With DFT-r2SCAN, we obtain for alpha′H-Ca2SiO4 (Pnma) a principal EFG component Vzz at the Si site of 0.76 ×10²¹ V/m² and a silicon electric field gradient (EFG) asymmetry parameter of 0.79.

Calculations on the niobium vacancy (V_Nb) in Nb9O21(PO4) (#82) (Wyckoff site 8g, x = 0.11, y = 0.67, z = -0.0) with r²SCAN with HSE06 band edges (remark: By its imaginary polar vibration the perfect crystal would distort at 0 K, and these numbers are for the undistorted form) yield a number of unpaired electrons in the +1 charge state of 0.00, a number of unpaired electrons in the 0 charge state of 1, a number of unpaired electrons in the -1 charge state of 2 and a number of unpaired electrons in the -5 charge state of 0.00.

Calculations on LiNbO3-type ZnGeO3 (strained +1.8% in shear between [1-100] and [11-20]) with HSE12s yield a calculated band gap of 4.1 eV.

With DFT-r2SCAN, we obtain for Ti3CuAl2C (#227) a CIELAB lightness L* of 77, an a* value of 0.00, a CIELAB b* (+ yellow, − blue) of 6 and a CIELAB chroma of 6.

Calculations on Ca3Co2H12 (#164) with r²SCAN shifted to the HSE06 gap yield an ordinary refractive index at 589 nm of 2.00 and a refractive index for 589 nm light polarised parallel to the c-axis of 2.03.

With DFT-r2SCAN, we obtain for PdNiGe (#129) a DOS near EF (about ±0.4 eV) of 0.207 states/eV per atom.

With DFT-HSE06, we obtain for Na2CuV2O4F6·2H2O (#14) a magnitude of the largest Cu magnetic moment within atomic spheres of 0.78 μB.

Calculations on Li2BiMnS4 (#10) with DFT-HSE06 yield a calculated band gap of 0.0 eV.